When F vacancy in SrZnPF (space group P4/nmm) (in the growth that favours it most) is calculated with r2SCAN with HSE06 band edges, the formation energy E_f of the defect with charge +1 for a Fermi level at the top of the valence band is -0.43 eV and the formation energy E_f of the defect with charge 0 for a Fermi level at the top of the valence band is 1.26 eV.